DFT (r2SCAN) gives Cu4HfSe4 (space group I-42m) a highest linear electro-optical (Pockels) coefficient of 2.07 pm/V, a maximum electro-optic figure of merit n³r of 48.5 pm/V and a maximum electro-optic figure of merit n³r/ε (ε along the field) of 5.26 pm/V.

r²SCAN and r²SCAN+rVV10 gives In₂SeS (space group P3m1) a highest linear electro-optical (Pockels) coefficient of 12.7 pm/V, a maximum electro-optic figure of merit n³r of 167 pm/V and a maximum electro-optic figure of merit n³r/ε (ε along the field) of 27.0 pm/V.

DFT (r2SCAN) gives RbAg₃Cd(CN)₆ (space group P312) a highest linear electro-optical (Pockels) coefficient of 0.43 pm/V, a maximum electro-optic figure of merit n³r of 1.96 pm/V and a maximum electro-optic figure of merit n³r/ε (ε along the field) of 0.41 pm/V.

DFT (r2SCAN) gives Li₄Zn(NH₂)₆ (space group C222₁) a highest linear electro-optical (Pockels) coefficient of 1.75 pm/V, a maximum electro-optic figure of merit n³r of 7.88 pm/V and a maximum electro-optic figure of merit n³r/ε (ε along the field) of 1.71 pm/V.

DFT (r2SCAN) gives MgCdSi₂P₄ (space group I-4) a highest linear electro-optical (Pockels) coefficient of 3.38 pm/V, a maximum electro-optic figure of merit n³r of 86.1 pm/V and a maximum electro-optic figure of merit n³r/ε (ε along the field) of 7.80 pm/V.

DFT (r2SCAN) gives BaSi7N10 (space group Pc) a highest linear electro-optical (Pockels) coefficient of 0.53 pm/V, a maximum electro-optic figure of merit n³r of 4.36 pm/V and a maximum electro-optic figure of merit n³r/ε (ε along the field) of 0.37 pm/V.

DFT (r2SCAN) predicts that Y6Al2SiS14 (space group P3) has a highest linear electro-optical (Pockels) coefficient of 2.88 pm/V, a maximum electro-optic figure of merit n³r of 45.0 pm/V and a maximum electro-optic figure of merit n³r/ε (ε along the field) of 2.47 pm/V.

DFT (r2SCAN) predicts that YInV₂O₈ (space group I-4m2) has a highest linear electro-optical (Pockels) coefficient of 1.29 pm/V, a maximum electro-optic figure of merit n³r of 10.4 pm/V and a maximum electro-optic figure of merit n³r/ε (ε along the field) of 0.48 pm/V.

r²SCAN and r²SCAN+rVV10 gives SrTeSe₂ (space group Pmn2₁) a highest linear electro-optical (Pockels) coefficient of 39.4 pm/V, a maximum electro-optic figure of merit n³r of 1643 pm/V and a maximum electro-optic figure of merit n³r/ε (ε along the field) of 74.3 pm/V.

DFT (r2SCAN) predicts that Sr₂Ag₂TeSeF₂ (space group P4mm) has a highest linear electro-optical (Pockels) coefficient of 0.76 pm/V, a maximum electro-optic figure of merit n³r of 10.6 pm/V and a maximum electro-optic figure of merit n³r/ε (ε along the field) of 0.82 pm/V.

DFT (r2SCAN) predicts that MgZrWO₆ (space group P4₂nm) has a highest linear electro-optical (Pockels) coefficient of 8.56 pm/V, a maximum electro-optic figure of merit n³r of 97.8 pm/V and a maximum electro-optic figure of merit n³r/ε (ε along the field) of 3.22 pm/V.

r²SCAN and r²SCAN+rVV10 gives BaGeSe₂ (space group Pmc2₁) a highest linear electro-optical (Pockels) coefficient of 5.61 pm/V, a maximum electro-optic figure of merit n³r of 150 pm/V and a maximum electro-optic figure of merit n³r/ε (ε along the field) of 7.63 pm/V.

r²SCAN and r²SCAN+rVV10 predicts that Cd₃SeS₂ (space group Fdd2) has a highest linear electro-optical (Pockels) coefficient of 3.87 pm/V, a maximum electro-optic figure of merit n³r of 54.4 pm/V and a maximum electro-optic figure of merit n³r/ε (ε along the field) of 5.87 pm/V.

r²SCAN and r²SCAN+rVV10 predicts that Al₂BiAs (space group I-42d) has a highest linear electro-optical (Pockels) coefficient of 1.41 pm/V, a maximum electro-optic figure of merit n³r of 51.7 pm/V and a maximum electro-optic figure of merit n³r/ε (ε along the field) of 3.99 pm/V.

DFT (r2SCAN) gives La₃Ga₅SiO₁₄ (space group P3) a highest linear electro-optical (Pockels) coefficient of 7.80 pm/V, a maximum electro-optic figure of merit n³r of 55.6 pm/V and a maximum electro-optic figure of merit n³r/ε (ε along the field) of 2.02 pm/V.

r²SCAN and r²SCAN+rVV10 gives TiP₂Se₆ (space group R3) a highest linear electro-optical (Pockels) coefficient of 2.76 pm/V, a maximum electro-optic figure of merit n³r of 90.8 pm/V and a maximum electro-optic figure of merit n³r/ε (ε along the field) of 6.13 pm/V.

DFT (r2SCAN) predicts that YSiF₇ (space group P2₁) has a highest linear electro-optical (Pockels) coefficient of 1.11 pm/V, a maximum electro-optic figure of merit n³r of 3.42 pm/V and a maximum electro-optic figure of merit n³r/ε (ε along the field) of 0.51 pm/V.

DFT (r2SCAN) gives YBiV2O8 (space group I-4m2) a highest linear electro-optical (Pockels) coefficient of 4.83 pm/V, a maximum electro-optic figure of merit n³r of 42.9 pm/V and a maximum electro-optic figure of merit n³r/ε (ε along the field) of 1.46 pm/V.